[HSEsol+SOC] trigonal Al2Cr3MoC2 (space group P3m1): cell volume V (8 atoms) = 88.57 Å³
[PET-OMat-S (machine-learned potential)] hexagonal CrGe (space group P6/mmm): cell volume V = 90.44 Å³, number of formula units Z = 3